According to r2SCAN, Hf1 Mn4 V1 (R3m) has a hull distance of 140 meV per atom, an energy of cohesion of 4.03 eV atom⁻¹, a total DOS at the Fermi energy of 0.75 per eV per atom, a Sommerfeld parameter γ from the bare DOS at E_F of 10.56 mJ/(mol K²), a calculated density of 8.37 g/cm^3 and a formation energy E_f calculated with spin–orbit coupling (SOC) of -0.038 eV atom⁻¹. According to r2SCAN, Ag4 Ba3 In7 (C2/m) has a hull distance of 60 meV per atom, an energy of cohesion of 2.84 eV atom⁻¹, a total DOS at the Fermi energy of 0.54 per eV per atom, a Sommerfeld parameter γ from the bare DOS at E_F of 17.6 mJ/(mol K²) and a calculated density of 7.17 g/cm^3.